Simulation summary

Formula & Symmetry & Theory & Remark & Result \\
\hline
B1 LaS & - & PET-OMAD-S (machine-learned potential) & - & cell volume (8 atoms) 197.6 Å³ \\
Sb2GaPAs2 & #44 & MACE-MPA-0 (machine-learned potential) & doubtful: it relaxed to a cell whose proportions differ from the given one's by over 8% & cell volume (Z = 2) 347.2 Å³ \\
Bi3O2S3 & #139 & r2SCAN+rVV10 & - & cell volume (32 atoms) 657.3 Å³ \\
AlBa3As3 & #64 & GGA-PBE & - & cell volume (56 atoms) 1874 Å³ \\